RPBE run on C15 CaAl2 (Fd-3m) finished: unit cell volume (Z = 8) = 530.2 Å³
r2SCAN run on Y2Se3 (C2/m) finished: cell volume V = 579.2 Å³, number of atoms in the cell = 20
r2SCAN run on Mo1 Nb6 Rh1 (Pm-3, No. 200) finished: unit cell volume = 138.9 Å³, number of formula units Z = 1
r2SCAN run on Al5 As1 P3 Sb1 (R3m, No. 160) finished: volume of the conventional unit cell (hexagonal axes) = 677.8 Å³, number of atoms in the cell = 30
MS1 run on Ta4 V3 (P6/mmm, No. 191) finished: unit-cell volume = 111.9 Å³, number of formula units Z = 1, volume per atom = 15.98 Å³
PBEsol run on MnPt (platinum manganese) (Pmma, No. 51) finished: unit cell volume = 55.15 Å³, number of formula units Z = 2
r2SCAN run on Al6 W1 Zr1 (C2/m, No. 12) finished: unit-cell volume (16 atoms) = 255.4 Å³
HSE06 run on Sn1 Zn8 (I4/mmm, No. 139) finished: conventional cell volume (18 atoms) = 300.0 Å³